Computed values

r2SCAN+D4 predicts that germanium(IV) sulfide (P4_2/nmc, tetragonal) has a volume of the unit cell of 134.1 Å³ and a number of formula units Z of 2.
r2SCAN meta-GGA gives indium tellurate (P321, trigonal) a unit-cell volume of 334.0 Å³, a number of formula units Z of 3 and a volume per atom of 12.37 Å³.
PET-OMat-S (machine-learned potential) predicts that TaCrSiC3 (P3m1, trigonal) has a unit cell volume (Z = 1) of 70.97 Å³.
HSE06 hybrid DFT gives CsLiTeBr4Cl2 (C2, monoclinic) a conventional cell volume (Z = 2) of 677.1 Å³.
r2SCAN meta-GGA predicts that AuLaO2 (P6_3/mmc, hexagonal) has a cell volume (8 atoms) of 127.9 Å³.
MACE-MPA-0 (machine-learned potential) predicts that TlIn2P3 (P3m1, trigonal) has a unit cell volume of 162.7 Å³, a number of atoms in the cell of 6 and a volume per atom of 27.11 Å³.
MACE-MPA-0 (machine-learned potential) gives ZnCoC4N4Se4 (I-4, tetragonal) a unit cell volume of 656.0 Å³ and a number of atoms in the cell of 28.
r2SCAN+U gives sodium cuprate(III) (Amm2, orthorhombic) a volume of the unit cell (Z = 2) of 92.72 Å³.
r2SCAN meta-GGA gives PrNi2B2C (I4/mmm) a volume of the conventional unit cell of 136.9 Å³ and a number of formula units Z of 2.
r2SCAN meta-GGA predicts that Ca2AgAu4Ga3 (P-4m2, tetragonal) has a volume of the conventional unit cell of 206.7 Å³, a number of formula units Z of 1 and a volume per atom of 20.67 Å³.
r2SCAN meta-GGA predicts that Sr3GdSn12O15N (P3, trigonal) has a cell volume of 594.6 Å³ and a number of atoms in the cell of 32.
r2SCAN+rVV10 predicts that ZnSb2F8 (C2/m, monoclinic) has a unit-cell volume of 310.2 Å³ and a number of formula units Z of 2.
GGA-PBE gives Ti2WN3 (C2/m, monoclinic) a volume of the unit cell of 117.6 Å³, a number of atoms in the cell of 12 and a volume per atom of 9.797 Å³.
MS2 predicts that caesium hydroxide (Cmc2_1, orthorhombic) has a unit-cell volume (12 atoms) of 223.4 Å³ and a volume per atom of 18.62 Å³.
r2SCAN meta-GGA predicts that Gd2CoZnAs2O2 (P-4m2, tetragonal) has a unit cell volume (Z = 1) of 136.8 Å³.
GGA-PBEsol gives TiPd3Si8 (Pm-3m, cubic) a volume of the conventional unit cell (12 atoms) of 194.9 Å³ and a volume per atom of 16.24 Å³.
SevenNet-l3i5 (machine-learned potential) predicts that CdLu2SiO6 (R-3, rhombohedral) has a cell volume V (hexagonal axes, 30 atoms) of 356.7 Å³ and a volume per atom of 11.89 Å³.
GGA-PBEsol predicts that Co4Ga3Pb (P4/mmm, tetragonal) has a volume of the unit cell (8 atoms) of 103.0 Å³.
GGA-PBEsol predicts that HfAu2Mg (P4/mmm, tetragonal) has a conventional cell volume (Z = 1) of 72.34 Å³.
DFT-LDA gives TaPtS2Se2 (C2/m, monoclinic) a unit cell volume (12 atoms) of 235.4 Å³.
GGA-PBEsol predicts that SrZrAs2O8 (C2/m) has a conventional cell volume of 361.5 Å³ and a number of atoms in the cell of 24.
r2SCAN+rVV10 predicts that C5H6ClN3 (P2_1/c, monoclinic) has a volume of the conventional unit cell of 608.4 Å³ and a number of formula units Z of 4.
r2SCAN+rVV10 predicts that PdSiO2F2 (Cmcm) has a unit cell volume of 328.8 Å³ and a number of atoms in the cell of 24.
r2SCAN meta-GGA predicts that BeCd3TeSe3 (R3m, rhombohedral) has a cell volume V (hexagonal axes, 24 atoms) of 647.7 Å³.